We ran r²SCAN on tetragonal YMn2Ga4 (I4/mmm) and found that its mean density of states in a window of roughly ±0.2 eV centred on EF is 0.482 states/eV per atom, its spin polarisation of the electronic states near the Fermi level is -21.26 % and its maximum spin magnetic moment on a single atom is 3.563 Bohr magnetons.
We ran LDA on Ti4AuCu (P4/mmm) (on the lattice of Ti4NiCu) and found that its mean density of states in a window of roughly ±0.2 eV centred on EF is 0.599 states/eV per atom.
When orthorhombic W2Ag (Fmmm) is calculated with r2SCAN-L, the mean density of states in a window of roughly ±0.2 eV centred on EF is 0.709 states/eV per atom and the mean magnitude of the group velocity on the Fermi surface is 5.007 10⁵ m/s.
We ran HSE on the (100) surface of ZrPd6Au2 (C2/m) (4.2 Å film) and found that its mean density of states in a window of roughly ±0.2 eV centred on EF is 0.670 states/eV per atom.
When orthorhombic PdAu2Al6(001) (Immm) (19.0 Å film) is calculated with GGA-PBEsol, the mean density of states in a window of roughly ±0.2 eV centred on EF is 0.414 states/eV per atom.
We ran r²SCAN on tetragonal La2P (I4/mmm) (-2.25% biaxial strain in the (001) plane, other dimensions held) and found that its mean density of states in a window of roughly ±0.2 eV centred on EF is 1.150 states/eV per atom, its E_strain is 13.66 meV atom⁻¹ and its avg. in-plane stress (+ = tension) is -3.687 GPa.
When tetragonal Sc3MgGa2 (P4/mmm) is calculated with HSE, the mean density of states in a window of roughly ±0.2 eV centred on EF is 0.430 states/eV per atom.
When tetragonal La2Ir3GaSi4 (P-4m2) (at 1.5 GPa) is calculated with BEEF-vdW, the mean density of states in a window of roughly ±0.2 eV centred on EF is 0.643 states/eV per atom.
When monoclinic Hf2TiTe6 (C2/m) is calculated with r2SCAN+D3(BJ), the mean density of states in a window of roughly ±0.2 eV centred on EF is 0.262 states/eV per atom.
We ran rVV10 on trigonal Sn3S3Se2Te (P3m1) (on the lattice of Zr3S3Se2Te) and found that its mean density of states in a window of roughly ±0.2 eV centred on EF is 0.276 states/eV per atom.
When rhombohedral Sc2FeVO6 (R3) (-0.8% biaxial strain in the (0001) plane) is calculated with r²SCAN (remark: doubtful: the run may have ended in a false, metastable or unconverged electronic or spin state), the mean density of states in a window of roughly ±0.2 eV centred on EF is 0.823 states/eV per atom, the spin polarisation of the electronic states near the Fermi level is 1.55 %, the maximum spin magnetic moment on a single atom is 3.846 Bohr magnetons, the E_strain is 17.66 meV atom⁻¹ and the avg. in-plane stress (+ = tension) is -3.079 GPa.
When Nb3Ge (Pm-3m) is calculated with r2SCAN+rVV10, the mean density of states in a window of roughly ±0.2 eV centred on EF is 1.024 states/eV per atom and the mean magnitude of the group velocity on the Fermi surface is 3.467 10⁵ m/s.
When monoclinic Mo5Rh3Ni2 (Cm) (at 10 GPa) is calculated with BLYP, the mean density of states in a window of roughly ±0.2 eV centred on EF is 0.896 states/eV per atom.
When tetragonal BaCdCuAs2 (I-4m2) is calculated with OFR2, the mean density of states in a window of roughly ±0.2 eV centred on EF is 0.427 states/eV per atom.
When trigonal TaW2S4Se2 (P3m1) (+2.25% biaxial strain in the (0001) plane, other dimensions held) is calculated with r²SCAN, the mean density of states in a window of roughly ±0.2 eV centred on EF is 0.270 states/eV per atom.
When cubic Sr2Cu (Fm-3m) is calculated with TM (remark: doubtful: the average over energy may be far from the value at the Fermi level itself, and can even change the other way), the mean density of states in a window of roughly ±0.2 eV centred on EF is 1.061 states/eV per atom.